DFT results

Formula; Space group; Functional; Result
Zr2VPdN; P4/mmm; DFT (r2SCAN); "energy above hull 37 meV/atom; cohesive energy 6.01 eV/atom; states at Fermi level 0.32 per eV per atom; unenhanced Sommerfeld coefficient 3.75 mJ/(mol K²); density 7.48 g/cm³"
intermetallic Ru3Pt; P-6m2; DFT (r2SCAN); "energy above hull 22 meV/atom; cohesive energy 6.14 eV/atom; states at Fermi level 0.76 per eV per atom; unenhanced Sommerfeld coefficient 7.16 mJ/(mol K²); density 14.81 g/cm³; formation energy with spin-orbit coupling 0.006 eV/atom"
intermetallic MnNi5Rh2; Pbam; DFT (r2SCAN); "energy above hull 49 meV/atom; cohesive energy 4.73 eV/atom; states at Fermi level 1.04 per eV per atom; unenhanced Sommerfeld coefficient 19.52 mJ/(mol K²); density 9.70 g/cm³"
yttrium scandium phosphide (Y5ScP6); C2/m; DFT (r2SCAN); "energy above hull 17 meV/atom; cohesive energy 5.57 eV/atom; states at Fermi level 0.08 per eV per atom; unenhanced Sommerfeld coefficient 2.3 mJ/(mol K²); density 4.20 g/cm³"
silver cobalt iodide (AgCoI4); I-4; r2SCAN+U+rVV10; "energy above hull 80 meV/atom; states at Fermi level 0.79 per eV per atom; unenhanced Sommerfeld coefficient 11.22 mJ/(mol K²); density 5.30 g/cm³; formation energy with spin-orbit coupling -0.151 eV/atom"
Ba3RhC4; C2/m; DFT (r2SCAN); "energy above hull 0.0 meV/atom; cohesive energy 5.48 eV/atom; states at Fermi level 0.41 per eV per atom; unenhanced Sommerfeld coefficient 7.68 mJ/(mol K²); density 5.36 g/cm³"
magnesium platinum silicide (Mg2Pt5Si3); Cmc2_1; DFT (r2SCAN); "energy above hull 56 meV/atom; cohesive energy 5.35 eV/atom; states at Fermi level 0.26 per eV per atom; unenhanced Sommerfeld coefficient 6.1 mJ/(mol K²); density 12.07 g/cm³; formation energy with spin-orbit coupling -0.736 eV/atom"
intermetallic Ca6AuIn5; Cmmm; DFT (r2SCAN); "energy above hull 24 meV/atom; cohesive energy 2.93 eV/atom; states at Fermi level 0.48 per eV per atom; unenhanced Sommerfeld coefficient 13.4 mJ/(mol K²); density 5.10 g/cm³; formation energy with spin-orbit coupling -0.609 eV/atom"